Simulation summary

Mg2CdO3 in Immm
functional: HSE06
conventional cell volume (Z = 2): 128.6 Å³
volume per atom: 10.71 Å³

HfNiSi in F4̄3m, #216
functional: PET-OMat-S (machine-learned potential)
volume of the unit cell: 192.0 Å³
number of atoms in the cell: 12

ScTiNi₅Pd in P4/mmm, #123
functional: MACE-MPA-0 (machine-learned potential)
conventional cell volume: 103.2 Å³
number of formula units Z: 1

Li₂AgI₃ in Cc, #9
functional: r2SCAN+rVV10
cell volume V: 785.5 Å³
number of formula units Z: 4

Rh₂TiSn in I4/mmm, #139
functional: HSEsol
unit cell volume: 119.8 Å³
number of atoms in the cell: 8

In5AlP4Bi2 in P3m1
functional: r2SCAN
unit cell volume (12 atoms): 343.0 Å³

HfMnGa5 in P4/mmm
functional: r2SCAN
conventional cell volume: 115.1 Å³
number of formula units Z: 1

Au₂AgAl in P4/mmm, #123
functional: HSE06
unit cell volume (Z = 1): 67.14 Å³
volume per atom: 16.78 Å³